Crystal, Space group, Functional, Remark, Result
ZnCsPS₄, I4̄, r2SCAN+rVV10, -, unit cell volume (Z = 2) 375.1 Å³
NiPdTi₂Si₂, Pmc2₁, MACE-MPA-0 (machine-learned potential), -, unit cell volume (12 atoms) 169.0 Å³
PbBe₂Hf₆Si₄Te₂, Cmmm, r2SCAN+rVV10, -, unit cell volume (Z = 2) 552.9 Å³
BiNb₂Ta₃, Cmmm, WC, -, unit cell volume 225.5 Å³; number of atoms in the cell 12
ZrY₂O₂, I4/mmm, DFT-LDA, -, unit cell volume 203.7 Å³; number of atoms in the cell 10; volume per atom 20.37 Å³
Ti₆O, P3̄1m, r²SCAN, -, unit cell volume 106.5 Å³; number of formula units Z 1
Al₂Ru₂Sc, I4/mmm, r²SCAN, -, unit cell volume (10 atoms) 149.0 Å³; volume per atom 14.90 Å³
MnS, P6₃mc, GGA-PBEsol, not the ground state, unit cell volume (4 atoms) 84.97 Å³
InSr₂Si, Amm2, PET-OMAD-S (machine-learned potential), -, unit cell volume (8 atoms) 246.6 Å³
ordered AlTe₀.₂₅Se₀.₂₅S₀.₅, P3m1, MACE-MPA-0+D3(BJ) (machine-learned potential), -, unit cell volume (8 atoms) 192.5 Å³
Fe2Si2O7, C2/m, r2SCAN+U, -, unit cell volume 235.6 Å³; number of formula units Z 2; volume per atom 10.71 Å³
ZnCd₂S₃, Imm2, r²SCAN, -, unit cell volume 278.9 Å³; number of formula units Z 2